First-principles data

PtPdAgB (space group R3m)
functional: r2SCAN
unit cell volume (hexagonal axes, Z = 3): 172.0 Å³

Sn5S2SeTe2 (space group R-3m)
functional: r2SCAN
unit cell volume (hexagonal axes): 839.8 Å³
number of atoms in the cell: 30

AgAl3 (space group I4/mmm)
functional: PET-OMAD-S (machine-learned potential)
unit cell volume (Z = 2): 131.2 Å³
volume per atom: 16.39 Å³

Na2LuScO4 (space group C2/m)
functional: r²SCAN+rVV10
unit cell volume (Z = 2): 195.5 Å³

GdIrGe (space group Pnma)
functional: PBE+U
unit cell volume: 233.3 Å³
number of atoms in the cell: 12

SrIr2B2 (space group I4/mmm)
functional: PBE
unit cell volume: 165.0 Å³
number of atoms in the cell: 10

CrSnS3 (space group R-3)
functional: r²SCAN+rVV10
unit cell volume (hexagonal axes): 1257 Å³
number of atoms in the cell: 60

Tl2CrUSe4 (space group P2/m)
functional: r²SCAN+rVV10
unit cell volume: 213.3 Å³
number of atoms in the cell: 8

SrHfPt2 (space group Cmmm)
functional: OFR2
unit cell volume: 167.7 Å³
number of atoms in the cell: 8

Cs4NaLiGa2Cl12 (space group R3m)
functional: MACE-MPA-0 (machine-learned potential)
unit cell volume (hexagonal axes): 1750 Å³
number of atoms in the cell: 60

RuSiTe (space group P21/c)
functional: r²SCAN+rVV10
unit cell volume: 227.8 Å³
number of atoms in the cell: 12
volume per atom: 18.98 Å³

B19 NbPt
functional: r2SCAN
unit cell volume (Z = 2): 65.16 Å³